Simulation summary

Crystal & Space group & Case & Theory & Remark & Magnetic moment per atom [μB per atom] \\
\hline
HfTiON2 & Ibca & - & r²SCANh & - & 0.0 \\
NiRe2O8 & P-3 & parallel spins & SCAN+rVV10 & - & 0.2 \\
2H-NbS2 & P6_3/mmc & - & r²SCAN+rVV10 & - & 0.0 \\
CoNi5 & P-62m & - & DFT-HSE06 & doubtful: the run may have ended in a false, metastable or unconverged electronic or spin state & 1.0 \\
Li2CN2 & I4/mmm & - & DFT-r2SCAN & - & 0.0 \\
MgVCrCuZnSn & P1 & - & DFT-r2SCAN & the magnetic order is undecided & 0.0 \\
SrBeBiH & P6_3mc & - & DFT-r2SCAN & - & 0.0 \\
Sc4Ir3In & P4/mmm & - & DFT-r2SCAN & - & 0.0 \\
CaZnGe2 & P-3m1 & - & DFT-r2SCAN & - & 0.0 \\
Sc3Co2Ni7 & R-3m & - & DFT-r2SCAN & - & 0.4 \\
CaCu3MnTc3O12 & R-3 & - & r²SCAN+U+rVV10 & - & 0.1 \\
Mn6NiAs2 & P-62m & - & LDA+SOC & doubtful & 0.3 \\
Cs8Cd7In8ReF48 & Cm & - & DFT-r2SCAN & the magnetic order is undecided & 0.0 \\
Sr2PtInO6 & P2_1/c & - & DFT-r2SCAN & - & 0.1 \\
Sc8CoAl2 & Immm & - & DFT-r2SCAN & - & 0.3 \\
CoRh2O4 & Fd-3m & - & r²SCAN+U & - & 0.0 \\
GaCrTaO6 & P4_2nm & - & DFT-r2SCAN & - & 0.2 \\
Cd3MnSe4 & R3m & - & r²SCAN+rVV10 & not the ground state & 0.6 \\
Bi2VSe4 & C2/m & - & r²SCAN+rVV10 & - & 0.4 \\
NpF3 & P6_3/mmc & - & DFT-HSE06 & - & 1.0 \\
Cs2VCl6 & I4/mmm & - & r²SCAN+U+rVV10 & - & 0.1 \\
Cd14TiSe16 & P-42_1m & - & r²SCAN+rVV10 & - & 0.0 \\
MnFe2Ru & F-43m & - & DFT-r2SCAN & - & 0.0 \\
Cu3In2AlO6 & P6_3/mcm & - & r²SCAN+U & - & 0.0 \\